Task: estimate the r2SCAN result for C2 Pr1 Rh1 [No. 38].
Answer: free-carrier plasma frequency 2.35 eV, rms Fermi velocity ⟨v_F²⟩^(1/2) 4.13 ×10⁵ m/s, λ × ρ0 38.3 ×10⁻¹⁶ Ω m², minimum plasma frequency 2.14 eV, ωp,max 2.56 eV and ρ0λ along the best axis 31.1 ×10⁻¹⁶ Ω m²